Computed values

With r2SCAN, we obtain for Sc$_{7}$Ti$_{2}$TaN$_{10}$ (C2/m, no. 12) a smallest principal plasma frequency ħω_p of 4.35 eV, a second-highest principal plasma energy divided by the highest of 0.96, a solar absorptivity of a planar surface of 48 %, a luminous transmittance in daylight (200 nm film) of 4 %, a quasi-static Q$_{LSPR}$ (−ε$_{1}$/ε$_{2}$) at 555 nm of 0.00 and an optical reflectivity at a wavelength of 555 nm of 11 %.
With r2SCAN, we obtain for Mg$_{4}$PtAg (C2/m, no. 12) an average Bader charge of Mg of 1.46 e, an average Bader charge of Pt of -3.50 e and an average Bader charge of Ag of -2.33 e.
Calculations on Ba2Ir2Ga2B (C2/m) with r2SCAN yield a Ba-5d N(E$_{F}$) per eV per Ba atom of 0.54, an Ir-5d N(E$_{F}$) per eV per Ir atom of 0.34, a Ga-4s N(E$_{F}$) per eV per Ga atom of 0.052, a Ga-4p N(E$_{F}$) per eV per Ga atom of 0.60 and a B-2p N(E$_{F}$) per eV per B atom of 0.32.
Calculations on Ba4Ag2AsP (P2/m) with HISS yield a calculated minimum vertical band gap of 1.384 eV.